{"compound": "CaGe5P6Se18", "space_group": "P1", "method": "r2SCAN, on the structure from r2SCAN+rVV10, of the electrons alone, at long wavelengths", "index of refraction computed with r²SCAN": 2.868, "birefringence calculated with r²SCAN": 0.255}